* Ge1 Pb2 Si5 (space group Cm, monoclinic): MACE-MPA-0 (machine-learned potential) volume of the unit cell 404.4 Å³, number of formula units Z 2, volume per atom 25.28 Å³
* ScTaO4 (space group Pc): LDA volume of the unit cell 124.9 Å³, number of formula units Z 2
* Ba1 O7 Sr1 V2 (space group C2, monoclinic): vdW-DF2 volume of the unit cell (Z = 2) 405.2 Å³
* O8 Sr1 Ta2 Th1 (space group C2, monoclinic): r²SCAN volume of the unit cell 325.0 Å³, number of atoms in the cell 24, volume per atom 13.54 Å³
* Sr<sub>2</sub>SnO<sub>4</sub> (strontium orthostannate) (space group Cmce, orthorhombic): PBEsol volume of the unit cell 415.3 Å³, number of formula units Z 4
* Bi (space group P63/mmc): PBE volume of the unit cell 63.40 Å³, number of atoms in the cell 2, volume per atom 31.70 Å³
* Au3 Pd1 Sc2 (space group P4mm, tetragonal): r2SCAN+SOC volume of the unit cell (Z = 1) 107.1 Å³
* FeMo3O6 (space group Pc): r2SCAN+U volume of the unit cell (Z = 2) 235.4 Å³
* Ta2RuRh (space group Fm-3m): PBEsol volume of the unit cell 249.9 Å³, number of atoms in the cell 16
* Cu2 Sr1 (space group I4<sub>1</sub>/amd, tetragonal): PET-MAD-S 1.6 (machine-learned potential) volume of the unit cell 261.0 Å³, number of formula units Z 4
* Br3 Ca1 In1 (space group Cmcm, orthorhombic): r²SCAN volume of the unit cell 656.4 Å³, number of atoms in the cell 20
* SrMnFeO4 (space group Cc): r²SCAN volume of the unit cell (28 atoms) 404.6 Å³
* BiScO4 (space group P2/c): r²SCAN volume of the unit cell (12 atoms) 151.4 Å³
* TiOCl (space group Pmmn): PBE volume of the unit cell 112.9 Å³, number of formula units Z 2
* Sn2TiSe6 (space group R-3): r2SCAN+D3(BJ) volume of the unit cell (hexagonal axes, 27 atoms) 677.7 Å³
* F2 Ga1 H2 N1 (space group C222<sub>1</sub>, orthorhombic): HSE06+D3 volume of the unit cell 195.8 Å³, number of atoms in the cell 24